First-principles data

r²SCAN run on AlGa₃N₄ (space group Pm-3m, cubic) finished: conventional cell volume = 73.67 Å³, number of formula units Z = 1
PBE+U run on LiFeSnO₄ (space group Imma, orthorhombic) finished: unit cell volume = 332.9 Å³, number of formula units Z = 4, volume per atom = 11.89 Å³
r2SCAN+rVV10 run on Bi₃GaSe₆ (space group Cmc2₁, orthorhombic) finished: volume of the unit cell = 1109 Å³, number of atoms in the cell = 40, volume per atom = 27.73 Å³
HSE06 run on Ba₄CaTe₅ (space group I4/mmm, tetragonal) finished: unit cell volume = 833.7 Å³, number of formula units Z = 2
r²SCAN run on Sc₂Ni₃Be (space group P6₃/mmc, hexagonal) finished: cell volume = 157.2 Å³, number of formula units Z = 2
r²SCAN run on CaPdZn (space group Pnma, orthorhombic) finished: unit cell volume = 239.3 Å³, number of formula units Z = 4
r²SCAN run on TiBi₂ (space group Fddd, orthorhombic) finished: unit cell volume (Z = 16) = 1166 Å³
PBEsol run on BaFeNiAl₉ (space group P-6m2, hexagonal) finished: unit cell volume (Z = 1) = 212.5 Å³
r²SCAN run on Ca2MgN2 (space group Pbcn) finished: unit cell volume = 303.4 Å³, number of formula units Z = 4, volume per atom = 15.17 Å³
r²SCAN run on CaF₂ (space group P4₂/mnm, tetragonal) finished: conventional cell volume (Z = 2) = 95.78 Å³, volume per atom = 15.96 Å³
r²SCAN run on Ta₂WAu (space group Cmmm, orthorhombic) finished: cell volume = 136.8 Å³, number of atoms in the cell = 8
HSE06 run on PbMg5Se4Te2 (space group P3m1) finished: cell volume V (12 atoms) = 367.3 Å³